With DFT (r2SCAN), we obtain for monoclinic Sr<sub>2</sub>AuBiO<sub>6</sub> (strontium gold bismuth oxide) (C2/m, No. 12) (+0.8% (010) biaxial strain) a first-shell Bi bond distance (max.) of 2.160 Å and a lattice strain Δd/d<sub>0</sub> of the (010) planes of -0.749 %.
With r2SCAN+rVV10, we obtain for triclinic SnMoSe<sub>5</sub> (tin molybdenum selenide) (P1, No. 1) a net magnetic moment μ of 0.00 μ_B/atom.
Calculations on monoclinic Al<sub>4</sub>P<sub>6</sub>S<sub>18</sub> (C2, No. 5) with r2SCAN+rVV10 and r2SCAN (remark: signs depend on the cell's orientation) yield a piezoelectric constant d14 of -2.2 pC/N, a piezoelectric constant d16 of -2.3 pC/N, a piezoelectric constant d21 of -1.1 pC/N, a piezoelectric constant d22 of 1.1 pC/N, a piezoelectric constant d23 of 0.4 pC/N and a piezoelectric constant d25 of 1.6 pC/N.
With r2SCAN+rVV10, we obtain for monoclinic Ca<sub>5</sub>MnSe<sub>6</sub> (calcium manganese selenide) (C2/m, No. 12) a bulk modulus B of 56 GPa.
Calculations on a tetragonal ordered Zr<sub>0.5</sub>Ti<sub>0.5</sub>O<sub>2</sub>(100) slab (P-42<sub>1</sub>m, No. 113) (thickness t = 4.7 Å) with DFT (PBEsol) yield a surface electron affinity (EA) of 4.07 eV.
With DFT (r2SCAN), we obtain for MgSc2O4 (Fd-3m) (at 300 K) a median mean free path of heat-carrying phonons of 110 nm, a thermal-conductivity-weighted median phonon group velocity of 4.6 km s⁻¹ and a median phonon scattering time for heat-carrying modes of 23 ps.
With DFT (r2SCAN), we obtain for GdPt2 (Fd-3m) a bulk modulus B of 175 GPa.
With DFT (r2SCAN), we obtain for kiddcreekite (WSnCu<sub>6</sub>S<sub>8</sub>) a maximum polar LO phonon wavenumber of 429 cm^-1.